According to r²SCAN+rVV10, hexagonal B1 Se1 (No. 186) has a sliding barrier ΔE_slide of 1.04 meV Å⁻² and a sliding energy barrier (higher value if there are two interlayer gaps) of 1.04 meV Å⁻².
At the vdW-DF-cx level, hexagonal Hf1 S2 (No. 186) shows a sliding barrier ΔE_slide of 1.06 meV Å⁻² and a sliding energy barrier (higher value if there are two interlayer gaps) of 1.06 meV Å⁻².
According to vdW-DF-cx, MgTi2S4 (P3m1) has a sliding barrier ΔE_slide of 1.04 meV Å⁻² and a sliding energy barrier (higher value if there are two interlayer gaps) of 1.04 meV Å⁻².
According to r²SCAN+D4, 1T-TiSe2 has a sliding barrier ΔE_slide of 2.51 meV Å⁻² and a sliding energy barrier (higher value if there are two interlayer gaps) of 2.51 meV Å⁻².
At the r²SCAN+rVV10 level, rhombohedral Br2 Ge1 Y2 (No. 166) shows a sliding barrier ΔE_slide of 1.21 meV Å⁻².
According to vdW-DF3-opt2, trigonal Ba1 Ca1 N1 (No. 164) has a sliding barrier ΔE_slide of 0.25 meV Å⁻² and a sliding energy barrier (higher value if there are two interlayer gaps) of 1.50 meV Å⁻².
According to r²SCAN+D4, monoclinic Au1 F1 O1 (No. 14) has a sliding barrier ΔE_slide of 12.06 meV Å⁻² and a sliding energy barrier (higher value if there are two interlayer gaps) of 12.06 meV Å⁻².
At the r²SCAN+rVV10 level, rucklidgeite (PbBi2Te4) shows a sliding barrier ΔE_slide of 2.88 meV Å⁻².
At the r²SCAN+D4 level, orthorhombic B1 F1 O1 (No. 29) shows a sliding barrier ΔE_slide of 3.41 meV Å⁻² and a sliding energy barrier (higher value if there are two interlayer gaps) of 3.41 meV Å⁻².
According to r²SCAN+rVV10, monoclinic Te6 Th1 Zr1 (No. 6) has a sliding barrier ΔE_slide of 2.99 meV Å⁻² and a sliding energy barrier (higher value if there are two interlayer gaps) of 2.99 meV Å⁻².
At the r²SCAN+D4 level, 1T-PtS2 (P-3m1) shows a sliding barrier ΔE_slide of 3.28 meV Å⁻².